First-principles data

1. BiCaKF6 (space group P-6): HSE computed bandgap 6.96 eV
2. Mg(CH2N5)2·4H2O (space group P-1): r²SCAN+rVV10 average QTAIM charge of Mg 1.77 e, average QTAIM charge of C 1.55 e, average QTAIM charge of O -1.31 e, average QTAIM charge of N -0.65 e, average QTAIM charge of H 0.57 e
3. Cr3C(010) (Pnma) covered by PdCu3(111) (Pm-3m): r²SCAN+rVV10 interfacial work of separation 4.48 J/m², closest atomic contact across the interface 2.42 Å, interfacial contact potential 0.190 eV
4. PtFe6Ge (space group P4/mmm): GGA-PBEsol ρ 10.48 g/cm3, mean NN distance 2.515 Å, lattice parameter a 3.742 Å, average of the 8 shortest interatomic distances from the Pt site 2.565 Å
5. Co2Zr2Hf (space group P4/mbm): r²SCAN magnitude of e²qQ/h at the Zr site 19.7 MHz, frequency of the uppermost Zr NQR line 5.32 MHz, main component V_zz of the EFG tensor at Co 6.80 ×10²¹ V/m², EFG asymmetry (Co) 0.02, magnitude of e²qQ/h at the Co site 69.0 MHz, frequency of the uppermost Co NQR line 14.8 MHz
6. Sr2Sb2O7 (space group Imma): r²SCAN one-dimensional rms displacement of Sr atoms at 298 K 0.087 Å, one-dimensional rms displacement of Sb atoms at 298 K 0.052 Å, one-dimensional rms displacement of O atoms at 298 K 0.080 Å
7. CaNi6Si4 (space group P-6m2): r²SCAN bulk elastic modulus 172 GPa
8. GaY8Ge3Se4 (space group R-3m): r²SCAN+rVV10 Ge 4s electron count per atom (filled states) 1.4, barycentre of the filled part of the Ge 4s band referenced to the Fermi energy -7.96 eV, Ge 4p electron count per atom (filled states) 3.2, barycentre of the filled part of the Ge 4p band referenced to the Fermi energy -1.51 eV, Se 4p electron count per atom (filled states) 4.6, barycentre of the filled part of the Se 4p band referenced to the Fermi energy -4.18 eV
9. MgCsSbTe3 (space group Cmc21): r²SCAN+rVV10 Cs 5p electron count per atom (filled states) 6.0, centre of gravity of the occupied Cs 5p states with respect to the top of the valence band -8.73 eV, Sb 5s electron count per atom (filled states) 1.9, centre of gravity of the occupied Sb 5s states with respect to the top of the valence band -8.63 eV, Sb 5p electron count per atom (filled states) 2.7, Te 5s electron count per atom (filled states) 1.9
10. Mg2PN3 (space group Cmc21), (100) surface: r²SCAN valence band maximum below the vacuum level 3.76 eV
11. RuOsP4 (space group P2/m), Mn at the Ru position (Mn_Ru), 1 in every 8 substituted: GGA-PBEsol ΔE_sub 0.69 eV
12. 6H-carborundum, electrons as charge carriers: PBEsol on HSE06 bands a-axis drift mobility (300 K) 600 cm² V⁻¹ s⁻¹, drift mobility μ_c along c at room temperature 78 cm² V⁻¹ s⁻¹
13. SnInSe3 (space group P-31m), free-standing 2D crystal, 2L: r²SCAN+D3(BJ) energy of cleavage 0.27 J/m²
14. SrNiF6 (space group R-3m), Nd on Sr's site, in the growth that favours it most: r²SCAN with HSE06 band edges (remark: further charges may be stable) formation energy at the VBM for charge state +1 -2.02 eV, formation energy at the VBM for charge state 0 0.28 eV
15. V2O3(SeO4)2 (space group C2/c), Cl on O's site, site 8f at 0.15 0.12 0.91, in equilibrium with the phases into which the crystal would decompose: r²SCAN with HSE06 band edges formation energy at the VBM for charge state +1 -0.11 eV, formation energy at the VBM for charge state 0 2.37 eV, formation energy at the VBM for charge state -1 5.42 eV
16. PbPtP2O8 (space group C2/m): r²SCAN energy separation between the two highest valence bands 0.57 eV
17. PdAsS (space group P213), neutral vacant As site (Va_As), As-rich limit: r²SCAN formation energy 1.59 eV
18. CuRu2 (space group R32): r²SCAN electrical resistivity at 300 K 95.9 μΩ·cm
19. Hf2ON2 (space group P1), H at an interstitial site (H_i): HSE (+1/-1) thermodynamic transition level above the valence band edge 2.34 eV, (+1/-1) thermodynamic transition level below the conduction band edge 0.82 eV
20. MgO(100) (Fm-3m)/CsPbCl3(100) (Pm-3m) heterojunction: r²SCAN+rVV10 with HSE06 band edges VBO (film − the substrate) -1.07 eV, CBO (film − the substrate) 4.07 eV
21. amorphous Co75B14Fe11: r²SCAN (remark: a learned potential made the glass; this method failed its lab check) vibrational contribution to the thermal conductivity at room temperature 0.96 W/mK
22. ZrTe3(001) (P21/m) on top of CaPtO3(010) (Cmcm): r²SCAN+rVV10 with HSE06 band edges (remark: this method failed a lab check: a barrier's change between two metals on one substrate) electron Schottky barrier 2.08 eV, hole Schottky barrier 1.03 eV
23. Re(NH3)2O(OH)2·2H2O (space group C2): HSE computed minimum direct energy gap 2.04 eV
24. AcThTe6 (space group Amm2): r²SCAN+rVV10 minimum Te–Te interatomic distance 3.17 Å, Th–Te nearest-neighbor distance 3.26 Å, Ac–Te nearest-neighbor distance 3.37 Å